DFT results

[r2SCAN] orthorhombic MoPdPt (Pmmn, no. 59): volume = 15.0 Å³ per atom
[r2SCAN+rVV10 shifted to the HSE06 gap] monoclinic C4H2KN3O (P21/c, no. 14): onset of direct absorption at 1 per μm = 5.13 eV, computed onset above band gap = 0.05 eV, onset of direct absorption at 10 per μm = 5.46 eV, direct absorption at 589 nm = 0.00 per μm, efficiency of an ideal solar cell 0.5 μm thick by direct absorption = 0.0 %
[PBEsol] monoclinic K2LuGaO4 (P2/m, no. 10): volume = 13.6 Å³ per atom
[mTASK] H6AlO4I (C2/c), Hg substituting for Al, 1 in 4: computed widest gap near the Fermi level = 5.064 eV, computed gap between filled and empty levels = 0.298 eV
[LDA] monoclinic FeCo4Pd (P2/m, no. 10) (remark: doubtful: it includes the strain energy of another functional's geometry): energy of formation = 0.12 eV per atom
[r2SCAN+rVV10] cubic Cd8Te7Se (F-43m, no. 216): specific heat at 300 K = 0.208 J/(g K)
[r2SCAN+rVV10] monoclinic CaYCuTe3 (P21/m, no. 11), at T = 300 K: lattice thermal conductivity = 1.4 W/(m K), isotopically pure lattice thermal conductivity = 1.4 W/(m K), lattice thermal conductivity in 100 nm grains = 0.99 W/(m K), lattice thermal diffusivity = 1.0 mm²/s, isochoric heat capacity = 1.39 MJ/(m³ K), heat capacity weighted anharmonic linewidth percent of frequency = 4.4
[r2SCAN with HSE06 band edges] pyrochlore lutetium stannate, antisite tin on the lutetium sublattice (Sn_{Lu}): zero phonon line (hole capture at charge -1) = 2.82 eV, relaxation energy (hole capture at charge -1) = 1.07 eV, mean phonon energy (hole capture at charge -1) = 51 meV, lower bound on the Huang Rhys factor (hole capture at charge -1) = 20.8, classical barrier to nonradiative capture (hole capture at charge -1) = 0.71 eV, emission peak if radiative (hole capture at charge -1) = 1.75 eV
[r2SCAN] monoclinic La3Al2Sn4 (C2/m, no. 12): reflectance (450 nm) = 47 %, reflectance (550 nm) = 45 %, reflectance (633 nm) = 47 %, reflectance (650 nm) = 48 %
[r2SCAN+rVV10] monoclinic C4N4S3 (P21/m, no. 11), (010) face: surface energy = 0.16 J/m²
[r2SCAN] tetragonal Zr10RhSnSb4 (I422, no. 97): permittivity at 633 nm (ε1) = -2.1, permittivity at 633 nm (ε2) = 15
[r2SCAN] tetragonal Y2Pt4AgGe3 (P-4m2, no. 115): states at the Fermi level = 0.71 per eV per atom
[r2SCAN] monoclinic Hf2PdSb (P21/m, no. 11): nearest neighbours (Hf–Pd) = 2.70 Å, nearest neighbours (Pd–Sb) = 2.72 Å
[GLLB-SC] cubic Pb2SnTiO6 (Fm-3m, no. 225): computed band gap = 4.50 eV
[r2SCAN] M-type lutetium orthotantalate: specific heat at 300 K = 0.274 J/(g K)
[r2SCAN+rVV10] Hf3Ge2(111) [P4/mbm] covered by Zr(10-10) [P63/mmc]: work of separation = 3.72 J/m², shortest distance across = 2.66 Å, contact potential = -0.90 eV
[PBE] zinc-blende copper monochloride: energy of formation = -0.41 eV per atom [experiment: formation enthalpy -136 kJ/mol (298.15 K)]
[r2SCAN with HSE06 band edges] α-gallium(III) fluoride, interstitial lithium atom (Li_{i}), optimal growth conditions for forming the defect (remark: further charges may be stable): formation energy with Fermi level in mid gap = -1.67 eV
[r2SCAN+rVV10] rhombohedral Na2Ti(OH)6 (R-3, no. 148): field gradient Vzz (H) = 4.26 ×10²¹ V/m², field gradient's asymmetry (H) = 0.04, quadrupole coupling size (H) = 0.294 MHz, highest NQR line (H) = 0.224 MHz
[r2SCAN] monoclinic Mg6ZnGa2 (C2/m, no. 12): mean Bader basin volume (Mg) = 9.6 Å³, mean Bader basin volume (Zn) = 30.2 Å³, mean Bader basin volume (Ga) = 42.1 Å³
[r2SCAN] CoPdZn6 (P4/mmm): shear modulus = 46.4 GPa, Young's modulus = 124 GPa, Poisson ratio = 0.34, density = 8.67 g/cm³, hydrostatic bulk modulus = 126 GPa, universal anisotropy index = 2.8
[PBEsol+DMFT] monoclinic NbMn2S6 (C2/m, no. 12): largest lasting moment of a d shell in the paramagnet = 3.152 μB, largest instantaneous moment of a d shell = 3.404 μB
[r2SCAN+rVV10] orthorhombic K2AgI3 (Pnma, no. 62): hole mass (along b) = 2.7 m_e, hole mass (along c) = 10 m_e, hole mass (along a) = 11 m_e
[r2SCAN] orthorhombic VMn2B4 (Immm, no. 71): volume = 8.2 Å³ per atom